Simulation summary

Crystal	Symmetry	Case	Theory	Remark	Result
Na₂SrPuO₄	P2/m	-	DFT-HSE06	-	calculated energy band gap 3.34 eV
Ag2MgGeS4	I-4	-	r2SCAN shifted to the HSE06 gap	-	refractive index at 589 nm (E ⊥ c) 2.52; refractive index n_c at 589 nm 2.48
AgAl₃	Pmmn	-	DFT-r2SCAN	-	ε_2 at 0.5 eV excluding the intraband (Drude) term 90; ε_2 at 0.75 eV excluding the intraband (Drude) term 74; ε_2 at 1 eV excluding the intraband (Drude) term 85; ε_2 at 1.25 eV excluding the intraband (Drude) term 77; ε_2 at 1.5 eV excluding the intraband (Drude) term 49; ε_2 at 2 eV excluding the intraband (Drude) term 33
Nb₂Ru₂CN	Imm2	-	DFT-HSE06	doubtful: it includes the strain energy of another functional's geometry	E_form -0.24 eV per atom
AlBP2	R3m	-	DFT-HSE06	-	calculated energy band gap 1.30 eV
PaH₂Te	Pmmn	-	DFT-r2SCAN	-	electronic density of states at the Fermi level N(E_F) 0.088 per eV per atom
rubidium hexachloroantimonate(V)	C2/c	-	DFT-HSE06	-	calculated energy band gap 3.41 eV
HfZrO4	Pc	La on Zr's site next to Mg on Hf's site, an ordered alloy	PBE0	the host may rearrange around La_Zr–Mg_Hf(-1)	(-1/-3) charge transition level above the VBM 2.04 eV
Cu₂MoO₄(SeO₃)	P2₁/c	-	DFT-HSE06	-	calculated minimum vertical gap between the valence and conduction bands 3.51 eV
SbSe₂	C2/m	-	r2SCAN+rVV10	-	average Sb Bader charge 1.01 e; average Se Bader charge -0.51 e
Ag2MgSiTe4	I-42m	-	derived from AMSET without the carriers' screening of phonons (r2SCAN's bands fitted to HSE06's, with spin-orbit coupling), and from the phonons' Boltzmann equation (r2SCAN)	-	figure of merit zT at 900 K and optimal hole doping, with κ_l scaled from its 300 K value 1.754
Ni₅AsSe₂	I4/mmm	-	r2SCAN+rVV10	-	second-order elastic constant C11 145 GPa; second-order elastic constant C12 9.4 GPa; second-order elastic constant C13 34.8 GPa; second-order elastic constant C33 68.7 GPa; second-order elastic constant C44 30.1 GPa; second-order elastic constant C66 15.7 GPa
(311)-oriented Lu₆Mn₂₃ surface	Fm3̄m	-	DFT-r2SCAN	-	surface formation energy 1.82 J/m²
SrAu2P4	Fddd	holes	HSE06 + SOC	-	thermopower at room temperature for a doping level of 1e+18 cm⁻³ 518 μV/K; thermopower at room temperature for a doping level of 1e+19 cm⁻³ 320 μV/K; thermopower at room temperature for a doping level of 1e+20 cm⁻³ 126 μV/K; thermopower at room temperature for a doping level of 1e+21 cm⁻³ 18 μV/K
Ba3Pt2Sn4	C2/m	-	DFT-r2SCAN	-	bulk modulus B_0 48 GPa
Pu₂PCl₂	R3̄m	-	r2SCAN+rVV10	-	maximum on-site magnetic moment 4.87 Bohr magnetons; magnetization 0.00 T; modulus of the electron spin polarization P(E_F) 0.00 %; lowest energy among non-FM spin configurations, referenced to FM -89 meV per magnetic atom